Q: What does r²SCAN give for TbCo6Ge6 [P6/mmm]?
A: The unit cell volume is 173.7 Å³, the number of atoms in the cell is 13 and the volume per atom is 13.36 Å³.

Q: What does GGA-PBE give for AlSb [F-43m]?
A: The unit cell volume is 241.4 Å³ and the number of formula units Z is 4.